Formula, Symmetry, Functional, Wavelength (dip in reflectance) [nm], Reflectance (dip in reflectance) [%]
Ti4AuC2P, P-6m2, DFT (r2SCAN), 560, 42
LaTiPt2Zn, I-4m2, DFT (r2SCAN), 420, 42
Ru2Ir, Pnma, DFT (r2SCAN), 670, 64
MgTiPtZn, F-43m, DFT (r2SCAN), 400, 35
LaCoPN, P4/nmm, DFT (r2SCAN), 670, 24
SrAu4Cd2, I4/mmm, DFT (r2SCAN), 720, 63
La2PdAu3Si4, P-4m2, DFT (r2SCAN), 720, 45
NbMoGaC, P63mc, DFT (r2SCAN), 570, 44
HfRuIrZn, F-43m, DFT (r2SCAN), 470, 35
Ti4SnC2Bi, P-6m2, DFT (r2SCAN), 460, 43
CaAuInGa, C2/m, DFT (r2SCAN), 540, 56
Cs3Pb2Br9, P-3m1, r2SCAN+rVV10, 660, 8
GdAs, Fm-3m, r2SCAN+rVV10, 440, 33
tau-Ni20Al3B6, -, DFT (r2SCAN), 440, 43
Mg8SnBi2, C2/m, DFT (r2SCAN), 740, 65
BaAgZnIn2, Imm2, DFT (r2SCAN), 690, 56
Ba2AuZn4Al3, P-4m2, DFT (r2SCAN), 390, 51
Hf6InGa, P4/mmm, DFT (r2SCAN), 720, 60
Ca6Si2Sb, Immm, DFT (r2SCAN), 560, 37
NbRuGe, P-62m, DFT (r2SCAN), 420, 54
ZrZn12, I4/mmm, DFT (r2SCAN), 630, 54
SrRhPF, P4/nmm, DFT (r2SCAN), 740, 19
CaAu4Si2, Cmmm, DFT (r2SCAN), 520, 46
La2MgAg3In4, P-4m2, DFT (r2SCAN), 410, 45
LaAuIn6, P4/mmm, DFT (r2SCAN), 690, 63
Ca2Ag3ZnAl4, P-4m2, DFT (r2SCAN), 410, 44
Sc6IrP2, P-62m, DFT (r2SCAN), 430, 32
BiSbTe, Pnma, r2SCAN+rVV10, 550, 55
Sc2IrGa3, P63/mmc, DFT (r2SCAN), 420, 44
La7Rh5, C2/m, DFT (r2SCAN), 430, 50
GdRuSi, P4/nmm, DFT (r2SCAN), 400, 36
NiZn8Ga2, C2/m, DFT (r2SCAN), 580, 70